Calculated properties

Calculations on Ca2Au3Zn6 (P-62m) with PET-OMat-S (machine-learned potential) yield a bulk modulus K of 55 GPa. Calculations on MgAl2Te4 (R-3m) with r2SCAN+SOC yield a spin-splitting energy ΔE (VB) of 0.00 meV, a linear-in-k valence-band spin-splitting parameter of 0.00 eV Å, a spin splitting ΔCB of 0.00 meV and a conduction-band spin-splitting constant α of 0.00 eV Å. With PBEsol, we obtain for LiB (P63/mmc) (on the lattice of RhB) a min. optical phonon freq. at Γ (imag. as negative) of -451.8 1/cm. Calculations on Au(SeO3)Cl (P-1) with r2SCAN+rVV10 yield an elastic tensor component C44 of 12.3 GPa, an elastic tensor component C55 of 8.5 GPa, an elastic tensor component C66 of 9.3 GPa, an elastic tensor component C14 of 4.6 GPa, an elastic tensor component C15 of 3.7 GPa and an elastic tensor component C16 of 0.7 GPa.